{"compound": "C₁₃H₁₃BrCuN₂O₂", "space_group": "P1̄, no. 2", "method": "HSE", "theoretical least direct gap [eV]": 2.38}
{"compound": "Rh₂Cm₅O₁₂", "space_group": "C2/m, no. 12", "method": "HSE", "theoretical least direct gap [eV]": 0.26}